| formula | symmetry | method | result |
|---|---|---|---|
| KYbSiS$_{4}$ | P2$_{1}$ | r²SCAN+rVV10 | cell volume V (14 atoms) 334.9 Å³; volume per atom 23.92 Å³ |
| Mo$_{2}$GaC | C2/m | HSE06 | cell volume V 106.9 Å³; number of formula units Z 2; volume per atom 13.37 Å³ |
| RuPtNi$_{4}$ | C2/m | PBEsol | cell volume V 140.6 Å³; number of atoms in the cell 12 |
| Au$_{6}$CSi$_{2}$ | P-62m | PET-OMat-S (machine-learned potential) | cell volume V (Z = 1) 156.7 Å³; volume per atom 17.41 Å³ |
| Rb$_{2}$Ni$_{3}$S$_{4}$ | Fmmm | r2SCAN | cell volume V 804.2 Å³; number of atoms in the cell 36; volume per atom 22.34 Å³ |
| VW2Mo5 | I4/mmm | PBEsol | cell volume V 241.9 Å³; number of atoms in the cell 16 |
| ZrTi$_{2}$NbSi$_{8}$ | Pm | PET-OMAD-S (machine-learned potential) | cell volume V 176.3 Å³; number of atoms in the cell 12 |
| SbFeO$_{3}$ | R3c | PBE+U | cell volume V (hexagonal axes) 404.1 Å³; number of atoms in the cell 30 |
| KCuPuBr5 | C2/c | r²SCAN+rVV10 | cell volume V (32 atoms) 1049 Å³; volume per atom 32.77 Å³ |
| ZrNbAl$_{6}$ | Cmmm | r2SCAN | cell volume V 265.0 Å³; number of atoms in the cell 16 |
| LaPtZn | P-6m2 | PET-OMat-S (machine-learned potential) | cell volume V (3 atoms) 68.02 Å³; volume per atom 22.67 Å³ |
| triiron silicide | Pm-3m | r2SCAN | cell volume V 46.52 Å³; number of atoms in the cell 4 |
| niobium(IV) sulfide | P-6m2 | r²SCAN+rVV10 | cell volume V 235.8 Å³; number of formula units Z 4 |
| rock-salt stannous telluride | Fm-3m | r2SCAN | cell volume V 259.2 Å³; number of formula units Z 4; volume per atom 32.39 Å³ |
| PdICl | Pca2$_{1}$ | r²SCAN+rVV10 | cell volume V 324.2 Å³; number of formula units Z 4 |
| CaRhN | P4/mmm | PBEsol | cell volume V (Z = 1) 47.09 Å³ |
| monoclinic Pt$_{3}$Si | - | r2SCAN | cell volume V 238.2 Å³; number of formula units Z 4; volume per atom 14.89 Å³ |
| PtCr2O8 | P-3 | r²SCAN+rVV10 | cell volume V 145.9 Å³; number of atoms in the cell 11; volume per atom 13.26 Å³ |
| RbKO6 | C2/m | HSE03 | cell volume V 285.3 Å³; number of formula units Z 2 |
| La$_{3}$Co$_{2}$Ga$_{3}$ | C2/m | r2SCAN | cell volume V 349.8 Å³; number of atoms in the cell 16 |
| delafossite PdCoO2 | R-3m | r2SCAN | cell volume V (hexagonal axes, 12 atoms) 122.8 Å³ |
| BaPbTi$_{2}$O$_{6}$ | P4mm | SevenNet-l3i5 (machine-learned potential) | cell volume V (10 atoms) 134.3 Å³ |
| BaNbAsO6 | P312 | SCAN | cell volume V (Z = 1) 133.3 Å³ |
| MgRh2ZnGa2 | P-3m1 | PET-MAD-S 1.6 (machine-learned potential) | cell volume V 85.82 Å³; number of formula units Z 1; volume per atom 14.30 Å³ |